Task: estimate the DFT-r2SCAN result for Zr4Ni3Pt (#25).
Answer: volume of the unit cell (Z = 1) 138.2 Å³

Q: What does N12 give for Sc2Cu2S2TeSe (#8)?
A: The cell volume is 318.6 Å³, the number of formula units Z is 2 and the volume per atom is 19.91 Å³.

Task: estimate the r2SCANh result for Sr8Ta15NbO48 (#1).
Answer: cell volume V 943.9 Å³ and number of atoms in the cell 72

Task: estimate the PET-OMAD-S (machine-learned potential) result for ScNbMoGa (#35).
Answer: cell volume 136.5 Å³ and number of formula units Z 2

Task: estimate the DFT-PBE result for SiC2 (#164).
Answer: volume of the unit cell 55.66 Å³ and number of formula units Z 2

Task: estimate the DFT-HSE06 result for Ag2CuAsS4 (#82).
Answer: cell volume V 341.4 Å³ and number of formula units Z 2

Q: What does rigid-ion Morse (force field) give for cubic SrSnO3 (#221)?
A: The volume of the conventional unit cell is 67.32 Å³, the number of formula units Z is 1 and the volume per atom is 13.46 Å³.

Task: estimate the r2SCAN+D3(BJ) result for C4N5S3 (#2).
Answer: volume of the conventional unit cell 324.4 Å³ and number of formula units Z 2